compound & symmetry & theory & result \\
\hline
MgZn6In & P-6m2 & LDA & unit cell volume 125.6 Å³; number of atoms in the cell 8; volume per atom 15.70 Å³ \\
TiO2 & P3221 & PET-OMAD-S+D3(BJ) (machine-learned potential) & unit cell volume 173.9 Å³; number of atoms in the cell 9 \\
Sn2Zn3SSe4 & Cm & GGA-PBEsol & unit cell volume (Z = 2) 427.8 Å³ \\
Sc6TeS12 & R-3 & HSE & unit cell volume (hexagonal axes, Z = 3) 1180 Å³ \\